DFT results

formula, symmetry, functional, "volume of the unit cell (hexagonal axes, 27 atoms) [Å³]"
K6PtSb2, R-3m, r2SCAN+rVV10, 953.6